Computed values

- Ba₄RhI₂Cl in P2/m: r2SCAN+rVV10 field gradient Vzz (Rh) 12.2 ×10²¹ V/m², field gradient's asymmetry (Rh) 0.33, field gradient Vzz (Cl) -1.82 ×10²¹ V/m², field gradient's asymmetry (Cl) 0.27, quadrupole coupling size (Cl) 3.59 MHz, highest NQR line (Cl) 1.82 MHz
- Fe4Pt15Cu in P4/mmm: r²SCAN states at Fermi level with spin-orbit coupling 0.80 per eV per atom, cohesive energy with spin-orbit coupling 5.22 eV/atom
- Ag₂GaBSe₄ in I4̄: r²SCAN field gradient Vzz (Ga) -0.172 ×10²¹ V/m², field gradient's asymmetry (Ga) 0.00, quadrupole coupling size (Ga) 0.709 MHz, highest NQR line (Ga) 0.355 MHz, field gradient Vzz (B) 0.024 ×10²¹ V/m², field gradient's asymmetry (B) 0.00
- Ca2Zn5Al3 in P-4m2: r²SCAN nearest neighbours (Zn–Al) 2.48 Å, nearest neighbours (Zn–Zn) 2.52 Å, nearest neighbours (Al–Al) 2.62 Å, nearest neighbours (Ca–Zn) 3.23 Å